Simulation summary

- CrMn3S6 (#148): DFT-PBEsol volume of the conventional unit cell (hexagonal axes) 448.2 Å³, number of atoms in the cell 30, volume per atom 14.94 Å³
- Al6CoPt3 (#156): EAM (force field) volume of the conventional unit cell 159.5 Å³, number of atoms in the cell 10
- Ca7Tl2N2Te (Cmmm): r²SCAN+rVV10 volume of the conventional unit cell 561.1 Å³, number of formula units Z 2, volume per atom 23.38 Å³
- Bi2Cd2Rb (#139): DFT (r2SCAN) volume of the conventional unit cell (Z = 2) 338.6 Å³, volume per atom 33.86 Å³
- S2Se4V2Zr (#5): rVV10 volume of the conventional unit cell (18 atoms) 389.8 Å³, volume per atom 21.66 Å³
- CuInNi (#156): PET-OMat-S (machine-learned potential) volume of the conventional unit cell (6 atoms) 86.59 Å³, volume per atom 14.43 Å³
- BeCu2GeTe4 (#82): PET-OMAD-S+D3(BJ) (machine-learned potential) volume of the conventional unit cell (Z = 2) 387.7 Å³
- Au2LiP2Yb (#164): DFT-PBEsol volume of the conventional unit cell (Z = 1) 103.6 Å³
- Ni3PdSb3 (P-3m1): r²SCAN+rVV10 volume of the conventional unit cell (14 atoms) 234.2 Å³
- Pt3SSe4Y8 (#166): DFT (r2SCAN) volume of the conventional unit cell (hexagonal axes) 1163 Å³, number of formula units Z 3, volume per atom 24.23 Å³
- Ta2MoCd (Fm-3m): DFT (LDA) volume of the conventional unit cell 272.5 Å³, number of atoms in the cell 16, volume per atom 17.03 Å³
- Bi3SbSr8Te2 (#1): r²SCAN+rVV10 volume of the conventional unit cell 504.1 Å³, number of atoms in the cell 14
- Mo3SSe7W (#6): r²SCAN+D3(BJ) volume of the conventional unit cell 242.3 Å³, number of formula units Z 1, volume per atom 20.19 Å³
- BaHg2 (#74): PET-OMat-S (machine-learned potential) volume of the conventional unit cell 400.2 Å³, number of formula units Z 4
- Sr2InSbO6 (P21/c): DFT (r2SCAN) volume of the conventional unit cell (Z = 2) 267.6 Å³
- Li5NaO6 (#155): DFT-PBEsol volume of the conventional unit cell (hexagonal axes) 331.2 Å³, number of atoms in the cell 36
- B3Co10Nb (#225): DFT (r2SCAN) volume of the conventional unit cell (Z = 8) 1128 Å³
- Co2Al2Si (P-4c2): DFT (r2SCAN) volume of the conventional unit cell 247.6 Å³, number of formula units Z 4
- Zr2CSi (Pmmn): DFT-PBE volume of the conventional unit cell (8 atoms) 130.1 Å³
- Bi2Se6Sn3 (#162): DFT-PBEsol volume of the conventional unit cell 314.9 Å³, number of atoms in the cell 11
- CrN (P-6m2): SevenNet-l3i5 (machine-learned potential) volume of the conventional unit cell (2 atoms) 16.18 Å³
- Al2Li2Ni9O24Zn11 (#164): r²SCAN+U volume of the conventional unit cell (Z = 1) 445.9 Å³
- Zr3TiO8 (Cmmm): rigid-ion Morse (force field) volume of the conventional unit cell 292.8 Å³, number of formula units Z 2
- Cu2Se4SiSr (#121): r²SCAN+rVV10 volume of the conventional unit cell 359.4 Å³, number of atoms in the cell 16